First-principles data

* SrCuP (strontium copper phosphide) (space group #194): r2SCAN meta-GGA unit cell volume 124.2 Å³, number of formula units Z 2, volume per atom 20.70 Å³
* zinc-blende InAs (space group F-43m): HSEsol unit cell volume (8 atoms) 221.3 Å³, volume per atom 27.66 Å³
* BaSrCa4O6 (barium strontium calcium oxide) (space group #12): rigid-ion Morse (force field) unit cell volume (Z = 2) 363.2 Å³, volume per atom 15.13 Å³
* BAl2P3 (space group #71): HSE03 unit cell volume 166.5 Å³, number of formula units Z 2, volume per atom 13.88 Å³
* Ca2Au9Zn3 (space group C222): r2SCAN meta-GGA unit cell volume (28 atoms) 520.5 Å³, volume per atom 18.59 Å³
* BaPa2O6 (barium protactinium oxide) (space group #189): r2SCAN meta-GGA unit cell volume (9 atoms) 121.7 Å³
* Ac3Pt8Au intermetallic (space group #160): r2SCAN meta-GGA unit cell volume (hexagonal axes) 730.4 Å³, number of formula units Z 3
* SrPtP (strontium platinum phosphide) (space group #109): r2SCAN meta-GGA unit cell volume 256.7 Å³, number of atoms in the cell 12